Simulation summary

r2SCAN+SOC run on Cd2P2Se6 (R-3) finished: valence spin splitting = 0.00 meV, valence spin splitting coefficient α = 0.00 eV Å, conduction spin splitting = 0.00 meV, conduction spin splitting coefficient α = 0.00 eV Å
r2SCAN+SOC run on CuKIF (P3m1) finished: valence spin splitting = 0.00 meV, conduction spin splitting = 0.00 meV, conduction spin splitting coefficient α = 0.18 eV Å
r2SCAN+SOC run on C8H12Li2N2O13 (P2_1/m) finished: valence spin splitting = 0.00 meV, valence spin splitting coefficient α = 0.00 eV Å, conduction spin splitting = 0.00 meV, conduction spin splitting coefficient α = 0.00 eV Å
r2SCAN+SOC run on CsCdRhF6 (Imma) finished: valence spin splitting = 0.00 meV, valence spin splitting coefficient α = 0.00 eV Å, conduction spin splitting = 0.00 meV, conduction spin splitting coefficient α = 0.00 eV Å
r2SCAN+SOC run on SbP2O7 (P21/c) finished: valence spin splitting = 0.00 meV, valence spin splitting coefficient α = 0.00 eV Å, conduction spin splitting = 0.00 meV, conduction spin splitting coefficient α = 0.00 eV Å
r2SCAN+SOC run on ScY2N3 (Immm) finished: valence spin splitting = 0.00 meV, valence spin splitting coefficient α = 0.00 eV Å, conduction spin splitting = 0.00 meV, conduction spin splitting coefficient α = 0.00 eV Å
r2SCAN+SOC run on C11H9F3N2O3 (P-1) finished: valence spin splitting = 0.00 meV, valence spin splitting coefficient α = 0.00 eV Å, conduction spin splitting = 0.00 meV, conduction spin splitting coefficient α = 0.00 eV Å
r2SCAN+SOC run on C10H8N2O (P-1) finished: valence spin splitting = 0.00 meV, valence spin splitting coefficient α = 0.00 eV Å, conduction spin splitting = 0.00 meV, conduction spin splitting coefficient α = 0.00 eV Å
r2SCAN+SOC run on Sn2K2S5 (C2/c) finished: valence spin splitting = 0.00 meV, valence spin splitting coefficient α = 0.00 eV Å, conduction spin splitting = 0.00 meV, conduction spin splitting coefficient α = 0.00 eV Å
r2SCAN+SOC run on CdRb2SbH (P2_1/m) finished: valence spin splitting = 0.00 meV, valence spin splitting coefficient α = 0.00 eV Å, conduction spin splitting = 0.00 meV, conduction spin splitting coefficient α = 0.00 eV Å
r2SCAN+SOC run on Sr5Li2Cl12 (C2/m) finished: valence spin splitting = 0.00 meV, valence spin splitting coefficient α = 0.00 eV Å, conduction spin splitting = 0.00 meV, conduction spin splitting coefficient α = 0.00 eV Å
r2SCAN+SOC run on Bi2Ag3KRb2 (R-3m) finished: valence spin splitting = 0.00 meV, valence spin splitting coefficient α = 0.00 eV Å, conduction spin splitting = 0.00 meV, conduction spin splitting coefficient α = 0.00 eV Å